First-principles data

MgAl2VO6 in No. 1 was studied in r²SCAN+U (remark: without LO-TO splitting), where its ω_max(Γ) equals 733 1/cm.

AgAl3As2Te2 in P-4m2 was studied in PBEsol (remark: without LO-TO splitting), where its ω_max(Γ) equals 368 1/cm.

ordered AlP0.6As0.4 in No. 5 was studied in PBEsol (remark: without LO-TO splitting), where its ω_max(Γ) equals 426 1/cm.

Within MACE-MPA-0 (machine-learned potential), CuScTe2 in No. 160 (remark: without LO-TO splitting) is found to have an ω_max(Γ) of 244 1/cm.

Ge2SbSe3 in No. 11 was studied in r²SCAN+rVV10 (remark: without LO-TO splitting), where its ω_max(Γ) equals 260 1/cm.

Within PET-OMAD-S (machine-learned potential), InGa5BAs7 in No. 160 (remark: without LO-TO splitting) is found to have an ω_max(Γ) of 611 1/cm.

RbK2TlBr4 in No. 10 (+2.4% biaxial strain in the (001) plane) was studied in r²SCAN (remark: without LO-TO splitting), where its ω_max(Γ) equals 125 1/cm.